{"formula": "zirconium silicate", "sg": "I4_1/amd, tetragonal", "case": "complex formed by nitrogen at the oxygen position and aluminum at the silicon position", "xc": "HSE06", "binding energy E_b (Al_Si (q = -1) + N_O (q = 0) → (Al_Si-N_O) (q = -1), isolated defects minus complex) [eV]": -0.24, "binding energy E_b (Al_Si (q = -1) + N_O (q = -1) → (Al_Si-N_O) (q = -2), isolated defects minus complex) [eV]": -0.88}
{"formula": "zinc-blende boron nitride", "case": "complex formed by magnesium at the boron position and beryllium at the boron position", "xc": "r2SCAN", "binding energy E_b (Be_B (q = -1) + Mg_B (q = +1) → (Be_B-Mg_B) (q = 0), isolated defects minus complex) [eV]": 0.74, "binding energy E_b (Be_B (q = -1) + Mg_B (q = 0) → (Be_B-Mg_B) (q = -1), isolated defects minus complex) [eV]": 0.29, "binding energy E_b (Be_B (q = -1) + Mg_B (q = -1) → (Be_B-Mg_B) (q = -2), isolated defects minus complex) [eV]": -0.75}
{"formula": "α-quartz silica", "case": "complex formed by nitrogen at the oxygen position and nitrogen at the oxygen position", "xc": "r2SCAN", "binding energy E_b (N_O (q = 0) + N_O (q = +1) → (N_O-N_O) (q = +1), isolated defects minus complex) [eV]": 1.94, "binding energy E_b (N_O (q = -1) + N_O (q = 0) → (N_O-N_O) (q = -1), isolated defects minus complex) [eV]": 0.38, "binding energy E_b (N_O (q = -1) + N_O (q = -1) → (N_O-N_O) (q = -2), isolated defects minus complex) [eV]": -0.84}
{"formula": "zinc-blende SiGe", "case": "complex formed by hydrogen in an interstitial position and a germanium vacancy, ordered alloy", "xc": "r2SCAN", "remark": "v_Ge–H_i(-1) can rearrange into a lower defect; v_Ge(0) can rearrange into a lower defect", "binding energy E_b (V_Ge (q = 0) + H_i (q = -1) → (V_Ge-H_i) (q = -1), isolated defects minus complex) [eV]": 2.21}
{"formula": "4H-silicon carbide", "sg": "P6_3mc, hexagonal", "case": "complex formed by a carbon-on-silicon antisite and boron at the silicon position", "xc": "r2SCAN", "binding energy E_b (B_Si (q = -1) + C_Si (q = 0) → (B_Si-C_Si) (q = -1), isolated defects minus complex) [eV]": -0.04}
{"formula": "HZO", "sg": "Pc, monoclinic", "case": "complex formed by yttrium at the hafnium position and yttrium at the hafnium position, ordered alloy", "xc": "r2SCAN", "remark": "the host may rearrange around Y_Hf–Y_Hf(+2); the host may rearrange around Y_Hf(+1)", "binding energy E_b (Y_Hf (q = +1) + Y_Hf (q = +1) → (Y_Hf-Y_Hf) (q = +2), isolated defects minus complex) [eV]": -0.25}
{"formula": "corundum (alumina)", "case": "complex formed by zirconium at the aluminum position and chlorine at the oxygen position", "xc": "HSE06", "remark": "Cl_O–Zr_Al(-2) has rearranged away from the named sites; the host may rearrange around Cl_O–Zr_Al(-2); the host may rearrange around Cl_O(-1)", "binding energy E_b (Cl_O (q = -1) + Zr_Al (q = -1) → (Cl_O-Zr_Al) (q = -2), isolated defects minus complex) [eV]": 1.28}
{"formula": "diamond cubic silicon", "case": "complex formed by copper in an interstitial position and tin on a lattice site", "xc": "HSE06", "binding energy E_b (Fermi energy at the valence band edge, isolated defects minus complex) [eV]": 0.06, "binding energy E_b (Fermi energy at mid-gap, isolated defects minus complex) [eV]": 0.06, "binding energy E_b (Fermi energy at the conduction band edge, isolated defects minus complex) [eV]": 0.03, "binding energy E_b (neutral defects, isolated defects minus complex) [eV]": 0.03}